{"formula": "Y5Fe2Bi", "sg": "I4/mcm, no. 140", "xc": "r²SCAN", "density of states at the Fermi level with spin-orbit coupling [per eV per atom]": 0.43}
{"formula": "MnTiSiO5", "sg": "P-1, no. 2", "xc": "r²SCAN+U", "magnetic moment per atom [Bohr magnetons per atom]": 0.00}
{"formula": "Ba2Zn4Bi3P", "sg": "C222", "case": "+3% biaxial strain in the (001) plane, other dimensions held", "xc": "HSE", "calculated band gap Eg [eV]": 0.00}
{"formula": "CoIrF6", "sg": "R-3, no. 148", "case": "neutral missing Co atom, supercell of 32 atoms", "xc": "GGA-PBEsol", "density of states N(E) averaged over approximately EF ± 0.4 eV [states/eV per atom]": 0.657, "electron spin polarization in an energy window around EF [%]": -75.31, "total spin magnetic moment of the cell [Bohr magnetons]": 15, "maximum local spin moment [Bohr magnetons]": 2.709}
{"formula": "C4H3N3O4", "sg": "P2_1/c, no. 14", "xc": "HSE", "calculated minimum direct energy gap [eV]": 3.93, "calculated band gap in the presence of spin-orbit coupling [eV]": 3.80}
{"formula": "La2Pt6InB", "sg": "R-3m, no. 166", "xc": "r²SCAN", "mean Bader charge on lanthanum atoms [e]": 1.69, "mean Bader charge on platinum atoms [e]": -0.73, "mean Bader charge on indium atoms [e]": 0.66, "mean Bader charge on boron atoms [e]": 0.36}
{"formula": "C9H6Cl3NO", "sg": "P21/c", "xc": "r²SCAN+rVV10", "average QTAIM atomic volume of C [Å3]": 9.0, "average QTAIM atomic volume of H [Å3]": 6.2, "average QTAIM atomic volume of O [Å3]": 16.9, "average QTAIM atomic volume of N [Å3]": 11.2, "average QTAIM atomic volume of Cl [Å3]": 31.2}
{"formula": "Y5Sn2Si2", "sg": "Cmce, no. 64", "xc": "r²SCAN", "remark": "metallic, and in good metals electrons carry most of the heat", "K/G": 1.96, "speed of sound (longitudinal) [km/s]": 4.53, "sound velocity vT (shear mode) [km/s]": 2.50, "average speed of sound [km/s]": 2.78, "TD [K]": 279, "minimum lattice thermal conductivity κ_min [W m-1 K-1]": 0.60}